Computed values

When amorphous HfO2–Al2O3 (94.2 mol% HfO2, 5.8 mol% Al2O3) is calculated with r²SCAN+rVV10 (remark: a learned potential made the glass), the vibrational entropy at 300 K is 2.39 k_B per atom and the energy of zero-point motion is 69.5 meV per atom.
We ran r²SCAN+rVV10 on amorphous La85Ta9Hf6 oxide (remark: a learned potential made the glass) and found that its vibrational entropy at 300 K is 3.12 k_B per atom and its energy of zero-point motion is 51.3 meV per atom.
We ran r²SCAN on amorphous Fe53Co31B16 (at.%) (remark: a learned potential made the glass) and found that its vibrational entropy at 300 K is 3.13 k_B per atom and its energy of zero-point motion is 46.2 meV per atom.
When amorphous Ni82La12P6 is calculated with r²SCAN (remark: a learned potential made the glass), the vibrational entropy at 300 K is 4.03 k_B per atom and the energy of zero-point motion is 32.9 meV per atom.